{"formula": "Sc5Co4Zn", "sg": "P4/mmm", "xc": "r2SCAN meta-GGA", "11 component of the elastic stiffness tensor in Voigt notation [GPa]": 177, "12 component of the elastic stiffness tensor in Voigt notation [GPa]": 53.1, "13 component of the elastic stiffness tensor in Voigt notation [GPa]": 53.7, "33 component of the elastic stiffness tensor in Voigt notation [GPa]": 167, "44 component of the elastic stiffness tensor in Voigt notation [GPa]": 60.6, "66 component of the elastic stiffness tensor in Voigt notation [GPa]": 60.2}
{"formula": "Zr2OS3", "sg": "C2/m", "xc": "r2SCAN meta-GGA", "46 component of the elastic stiffness tensor in Voigt notation [GPa]": 5.5}
{"formula": "Hf4V3Mn5", "sg": "Amm2", "xc": "r2SCAN meta-GGA", "11 component of the elastic stiffness tensor in Voigt notation [GPa]": 211, "12 component of the elastic stiffness tensor in Voigt notation [GPa]": 44.6, "13 component of the elastic stiffness tensor in Voigt notation [GPa]": 64.1, "22 component of the elastic stiffness tensor in Voigt notation [GPa]": 248, "23 component of the elastic stiffness tensor in Voigt notation [GPa]": 49.3, "33 component of the elastic stiffness tensor in Voigt notation [GPa]": 218}
{"formula": "Mn2FeSnO6", "sg": "P1", "xc": "r2SCAN+U", "24 component of the elastic stiffness tensor in Voigt notation [GPa]": -2.2, "25 component of the elastic stiffness tensor in Voigt notation [GPa]": -12.4, "26 component of the elastic stiffness tensor in Voigt notation [GPa]": -3.7, "34 component of the elastic stiffness tensor in Voigt notation [GPa]": -14.8, "35 component of the elastic stiffness tensor in Voigt notation [GPa]": -11.3, "36 component of the elastic stiffness tensor in Voigt notation [GPa]": -2.2}
{"formula": "C4H8N2O3", "sg": "P21", "xc": "r2SCAN+rVV10", "44 component of the elastic stiffness tensor in Voigt notation [GPa]": 14.7, "55 component of the elastic stiffness tensor in Voigt notation [GPa]": 13.5, "66 component of the elastic stiffness tensor in Voigt notation [GPa]": 5.8, "15 component of the elastic stiffness tensor in Voigt notation [GPa]": -11.3, "25 component of the elastic stiffness tensor in Voigt notation [GPa]": -0.3, "35 component of the elastic stiffness tensor in Voigt notation [GPa]": -17.8}
{"formula": "MgAg6Sb", "sg": "P4/mmm", "xc": "r2SCAN meta-GGA", "11 component of the elastic stiffness tensor in Voigt notation [GPa]": 131, "12 component of the elastic stiffness tensor in Voigt notation [GPa]": 57.7, "13 component of the elastic stiffness tensor in Voigt notation [GPa]": 75.2, "33 component of the elastic stiffness tensor in Voigt notation [GPa]": 106, "44 component of the elastic stiffness tensor in Voigt notation [GPa]": 35.9, "66 component of the elastic stiffness tensor in Voigt notation [GPa]": 5.0}
{"formula": "Y2IrAl", "sg": "P21/m", "xc": "r2SCAN meta-GGA", "46 component of the elastic stiffness tensor in Voigt notation [GPa]": 5.1}
{"formula": "Ca5Rh2Ag", "sg": "I4/mcm", "xc": "r2SCAN meta-GGA", "11 component of the elastic stiffness tensor in Voigt notation [GPa]": 65.1, "12 component of the elastic stiffness tensor in Voigt notation [GPa]": 30.4, "13 component of the elastic stiffness tensor in Voigt notation [GPa]": 26.8, "33 component of the elastic stiffness tensor in Voigt notation [GPa]": 40.8, "44 component of the elastic stiffness tensor in Voigt notation [GPa]": 17.7, "66 component of the elastic stiffness tensor in Voigt notation [GPa]": 23.7}